cubic ZrPtPdZn (space group F4̄3m) was studied in HSE06 hybrid DFT, where its unit cell volume equals 263.0 Å³ and its number of atoms in the cell equals 16. orthorhombic Ba₃Ag₄Cd₄ (space group Immm) was studied in r2SCAN meta-GGA, where its unit-cell volume equals 648.1 Å³, its number of formula units Z equals 2 and its volume per atom equals 29.46 Å³. monoclinic MgZn₄Se₃Te₂ (space group Cm) was studied in SevenNet-0 (machine-learned potential), where its cell volume (20 atoms) equals 532.0 Å³. orthorhombic Cu₃AlO₆ (space group Pmma) was studied in r²SCAN+U, where its cell volume equals 193.2 Å³ and its number of atoms in the cell equals 20. Within r2SCAN meta-GGA, tetragonal indium monosulfide (InS) (space group I4/mcm) is found to have a cell volume (16 atoms) of 410.2 Å³. tetragonal K₄InCl₅ (space group I4/m) was studied in DFT (PBEsol), where its volume of the conventional unit cell equals 611.5 Å³, its number of formula units Z equals 2 and its volume per atom equals 30.57 Å³. Within HSE06 hybrid DFT, C14 ZrAl2 (space group P63/mmc) is found to have a volume of the unit cell of 210.5 Å³ and a number of atoms in the cell of 12. Within PET-OMAD-S (machine-learned potential), cubic YScAuGa (space group P4̄3m) is found to have a unit-cell volume of 327.0 Å³ and a number of formula units Z of 4. Within r2SCAN meta-GGA, CaRuB4 (space group Cmmm) is found to have a volume of the conventional unit cell (24 atoms) of 242.9 Å³. YRuAl (space group P-6m2) was studied in DFT-LDA, where its unit cell volume equals 56.03 Å³ and its number of atoms in the cell equals 3. tetragonal LiRuSn₄ (space group I4/mcm) was studied in r2SCAN meta-GGA, where its cell volume (24 atoms) equals 496.6 Å³. Within DFT-LDA, tetragonal CdSiN₂ (space group I4̄2d) is found to have a unit cell volume (16 atoms) of 183.0 Å³.